With DFT-r2SCAN, we obtain for Li3NdBi2 (P-3m1) (remark: 4f levels left out) a ΔE_hull of 0.0 meV atom⁻¹, a N(EF) of 0.03 per eV per atom, an unrenormalized Sommerfeld coefficient γ0 of 0.36 mJ/(mol K²), a ρ_calc of 6.80 g/cm³ and an energy of formation including the spin-orbit interaction of -0.821 eV/atom. Calculations on LaPt2Ga2 (I4/mmm) with DFT-r2SCAN yield a ΔE_hull of 29 meV atom⁻¹, an energy of cohesion of 5.24 eV/atom, a N(EF) of 0.61 per eV per atom, an unrenormalized Sommerfeld coefficient γ0 of 7.20 mJ/(mol K²), a ρ_calc of 11.19 g/cm³ and an energy of formation including the spin-orbit interaction of -1.028 eV/atom. With DFT-r2SCAN, we obtain for Y12Zn6Sn (Im-3) a ΔE_hull of 77 meV atom⁻¹, an energy of cohesion of 3.54 eV/atom, a N(EF) of 0.58 per eV per atom, an unrenormalized Sommerfeld coefficient γ0 of 26.0 mJ/(mol K²), a ρ_calc of 5.19 g/cm³ and an energy of formation including the spin-orbit interaction of -0.299 eV/atom. Calculations on Ca5Cu2Rh2O12 (P1) with DFT-r2SCAN yield a ΔE_hull of 97 meV atom⁻¹, an energy of cohesion of 4.94 eV/atom, a N(EF) of 0.09 per eV per atom, an unrenormalized Sommerfeld coefficient γ0 of 4.6 mJ/(mol K²) and a ρ_calc of 4.54 g/cm³. Calculations on AgBi2IrO8 (Cmmm) with DFT-r2SCAN yield a ΔE_hull of 66 meV atom⁻¹, an energy of cohesion of 3.87 eV/atom, a N(EF) of 0.14 per eV per atom, an unrenormalized Sommerfeld coefficient γ0 of 4.0 mJ/(mol K²), a ρ_calc of 8.82 g/cm³ and an energy of formation including the spin-orbit interaction of -0.690 eV/atom. With DFT-r2SCAN, we obtain for La4Zn2In (R-3m) a ΔE_hull of 95 meV atom⁻¹, an energy of cohesion of 3.31 eV/atom, a N(EF) of 0.86 per eV per atom, an unrenormalized Sommerfeld coefficient γ0 of 14.21 mJ/(mol K²) and a ρ_calc of 6.38 g/cm³. Calculations on Sr2Eu2As2O (I4/mmm) with r²SCAN+rVV10 yield a ΔE_hull of 0.0 meV atom⁻¹, an energy of cohesion of 4.44 eV/atom, a N(EF) of 0.08 per eV per atom, an unrenormalized Sommerfeld coefficient γ0 of 1.26 mJ/(mol K²) and a ρ_calc of 5.87 g/cm³. Calculations on Na3Pa2ZrTe6 (C2/m) with r²SCAN+rVV10 yield a ΔE_hull of 38 meV atom⁻¹, an energy of cohesion of 4.26 eV/atom, a N(EF) of 0.51 per eV per atom, an unrenormalized Sommerfeld coefficient γ0 of 14.5 mJ/(mol K²), a ρ_calc of 6.36 g/cm³ and an energy of formation including the spin-orbit interaction of -1.076 eV/atom. With DFT-r2SCAN, we obtain for BaSc(PO4)2 (P-3m1) a ΔE_hull of 97 meV atom⁻¹, an energy of cohesion of 5.83 eV/atom, a N(EF) of 0.49 per eV per atom, an unrenormalized Sommerfeld coefficient γ0 of 13.9 mJ/(mol K²) and a ρ_calc of 3.45 g/cm³. Calculations on Ba5NiAg (C2/c) with DFT-r2SCAN yield a ΔE_hull of 75 meV atom⁻¹, an energy of cohesion of 2.53 eV/atom, a N(EF) of 0.81 per eV per atom, an unrenormalized Sommerfeld coefficient γ0 of 13.30 mJ/(mol K²) and a ρ_calc of 4.02 g/cm³. With DFT-r2SCAN, we obtain for PdPtB (P2/m) a ΔE_hull of 0.0 meV atom⁻¹, an energy of cohesion of 5.64 eV/atom, a N(EF) of 0.24 per eV per atom, an unrenormalized Sommerfeld coefficient γ0 of 1.65 mJ/(mol K²), a ρ_calc of 13.39 g/cm³ and an energy of formation including the spin-orbit interaction of -0.293 eV/atom. Calculations on Rb4LiZn3F12 (Im-3m) with DFT-r2SCAN yield a ΔE_hull of 0.0 meV atom⁻¹, an energy of cohesion of 3.73 eV/atom, a N(EF) of 0.30 per eV per atom, an unrenormalized Sommerfeld coefficient γ0 of 14.0 mJ/(mol K²) and a ρ_calc of 4.66 g/cm³. With DFT-r2SCAN, we obtain for Ho3WB7 (Cmcm) (remark: 4f levels left out) a ΔE_hull of 0.0 meV atom⁻¹, a N(EF) of 0.12 per eV per atom, an unrenormalized Sommerfeld coefficient γ0 of 3.0 mJ/(mol K²), a ρ_calc of 9.70 g/cm³ and an energy of formation including the spin-orbit interaction of -0.673 eV/atom. With r²SCAN+rVV10, we obtain for BaSrAu (P3m1) a ΔE_hull of 51 meV atom⁻¹, an energy of cohesion of 3.15 eV/atom, a N(EF) of 1.06 per eV per atom, an unrenormalized Sommerfeld coefficient γ0 of 7.50 mJ/(mol K²), a ρ_calc of 5.20 g/cm³ and an energy of formation including the spin-orbit interaction of -0.491 eV/atom. Calculations on Ca2Pd3PtSn4 (P-4m2) with DFT-r2SCAN yield a ΔE_hull of 39 meV atom⁻¹, an energy of cohesion of 4.23 eV/atom, a N(EF) of 0.41 per eV per atom, an unrenormalized Sommerfeld coefficient γ0 of 9.8 mJ/(mol K²), a ρ_calc of 7.96 g/cm³ and an energy of formation including the spin-orbit interaction of -0.704 eV/atom. With DFT-r2SCAN, we obtain for Zr2ZnP (Amm2) a ΔE_hull of 68 meV atom⁻¹, an energy of cohesion of 5.00 eV/atom, a N(EF) of 0.55 per eV per atom, an unrenormalized Sommerfeld coefficient γ0 of 5.20 mJ/(mol K²) and a ρ_calc of 6.57 g/cm³. With DFT-r2SCAN, we obtain for LaRhPtAl5 (Imm2) a ΔE_hull of 23 meV atom⁻¹, an energy of cohesion of 5.03 eV/atom, a N(EF) of 0.32 per eV per atom, an unrenormalized Sommerfeld coefficient γ0 of 5.92 mJ/(mol K²), a ρ_calc of 6.41 g/cm³ and an energy of formation including the spin-orbit interaction of -0.903 eV/atom. With DFT-r2SCAN, we obtain for LaPdAg2In4 (R-3m) a ΔE_hull of 101 meV atom⁻¹, an energy of cohesion of 3.30 eV/atom, a N(EF) of 0.43 per eV per atom, an unrenormalized Sommerfeld coefficient γ0 of 8.16 mJ/(mol K²) and a ρ_calc of 8.49 g/cm³. Calculations on Mg2Rh3Sn (P-3m1) with DFT-r2SCAN yield a ΔE_hull of 0.0 meV atom⁻¹, an energy of cohesion of 4.50 eV/atom, a N(EF) of 0.23 per eV per atom, an unrenormalized Sommerfeld coefficient γ0 of 3.30 mJ/(mol K²), a ρ_calc of 8.65 g/cm³ and an energy of formation including the spin-orbit interaction of -0.660 eV/atom. With DFT-r2SCAN, we obtain for CaNi2Si (P63/mmc) a ΔE_hull of 0.0 meV atom⁻¹, an energy of cohesion of 4.56 eV/atom, a N(EF) of 0.54 per eV per atom, an unrenormalized Sommerfeld coefficient γ0 of 5.08 mJ/(mol K²) and a ρ_calc of 4.61 g/cm³. Calculations on Sr2Rh3Bi4 (Fmmm) with r²SCAN+rVV10 yield a ΔE_hull of 51 meV atom⁻¹, an energy of cohesion of 4.00 eV/atom, a N(EF) of 0.40 per eV per atom, an unrenormalized Sommerfeld coefficient γ0 of 8.55 mJ/(mol K²), a ρ_calc of 9.64 g/cm³ and an energy of formation including the spin-orbit interaction of -0.471 eV/atom. With DFT-r2SCAN, we obtain for Ba2Sr3Mg3 (Immm) a ΔE_hull of 70 meV atom⁻¹, an energy of cohesion of 1.82 eV/atom, a N(EF) of 0.74 per eV per atom, an unrenormalized Sommerfeld coefficient γ0 of 14.00 mJ/(mol K²) and a ρ_calc of 2.93 g/cm³. Calculations on Cs3Ag2VCl9 (P-3m1) with r²SCAN+U+rVV10 yield a ΔE_hull of 8 meV atom⁻¹, a N(EF) of 0.15 per eV per atom, an unrenormalized Sommerfeld coefficient γ0 of 5.4 mJ/(mol K²) and a ρ_calc of 4.07 g/cm³. Calculations on SrPd4Pt (Cmmm) with DFT-r2SCAN yield a ΔE_hull of 1 meV atom⁻¹, an energy of cohesion of 4.42 eV/atom, a N(EF) of 0.84 per eV per atom, an unrenormalized Sommerfeld coefficient γ0 of 11.94 mJ/(mol K²), a ρ_calc of 10.57 g/cm³ and an energy of formation including the spin-orbit interaction of -0.437 eV/atom. Calculations on Ni3Zn7 (C2/m) with DFT-r2SCAN yield a ΔE_hull of 38 meV atom⁻¹, an energy of cohesion of 2.60 eV/atom, a N(EF) of 0.38 per eV per atom, an unrenormalized Sommerfeld coefficient γ0 of 8.9 mJ/(mol K²) and a ρ_calc of 8.49 g/cm³. Calculations on Y3Ir3Ga (Cmcm) with DFT-r2SCAN yield a ΔE_hull of 8 meV atom⁻¹, an energy of cohesion of 6.14 eV/atom, a N(EF) of 0.52 per eV per atom, an unrenormalized Sommerfeld coefficient γ0 of 8.68 mJ/(mol K²), a ρ_calc of 10.5 g/cm³ and an energy of formation including the spin-orbit interaction of -0.900 eV/atom. Calculations on La8Si3Te4S (R-3m) with r²SCAN+rVV10 yield a ΔE_hull of 9 meV atom⁻¹, an energy of cohesion of 5.43 eV/atom, a N(EF) of 0.33 per eV per atom, an unrenormalized Sommerfeld coefficient γ0 of 12.5 mJ/(mol K²), a ρ_calc of 5.71 g/cm³ and an energy of formation including the spin-orbit interaction of -1.587 eV/atom. With DFT-r2SCAN, we obtain for ordered Hf0.5Ti0.5Fe2 (F-43m) a ΔE_hull of 0.0 meV atom⁻¹, an energy of cohesion of 5.19 eV/atom, a N(EF) of 0.59 per eV per atom, an unrenormalized Sommerfeld coefficient γ0 of 4.14 mJ/(mol K²), a ρ_calc of 8.96 g/cm³ and an energy of formation including the spin-orbit interaction of -0.243 eV/atom. Calculations on BaPtCd2 (Cmcm) with DFT-r2SCAN yield a ΔE_hull of 0.0 meV atom⁻¹, an energy of cohesion of 3.06 eV/atom, a N(EF) of 0.49 per eV per atom, an unrenormalized Sommerfeld coefficient γ0 of 4.60 mJ/(mol K²), a ρ_calc of 8.85 g/cm³ and an energy of formation including the spin-orbit interaction of -0.569 eV/atom. With DFT-r2SCAN, we obtain for Ca2RhPd (P4/mmm) a ΔE_hull of 83 meV atom⁻¹, an energy of cohesion of 3.90 eV/atom, a N(EF) of 0.33 per eV per atom, an unrenormalized Sommerfeld coefficient γ0 of 3.12 mJ/(mol K²) and a ρ_calc of 5.89 g/cm³. With DFT-r2SCAN, we obtain for Ta3IrN (Cmcm) a ΔE_hull of 57 meV atom⁻¹, an energy of cohesion of 7.99 eV/atom, a N(EF) of 0.62 per eV per atom, an unrenormalized Sommerfeld coefficient γ0 of 7.30 mJ/(mol K²), a ρ_calc of 17.12 g/cm³ and an energy of formation including the spin-orbit interaction of -0.845 eV/atom. Calculations on LaHfNi2 (P4/mmm) with DFT-r2SCAN yield a ΔE_hull of 85 meV atom⁻¹, an energy of cohesion of 5.21 eV/atom, a N(EF) of 0.83 per eV per atom, an unrenormalized Sommerfeld coefficient γ0 of 7.80 mJ/(mol K²), a ρ_calc of 9.70 g/cm³ and an energy of formation including the spin-orbit interaction of -0.313 eV/atom.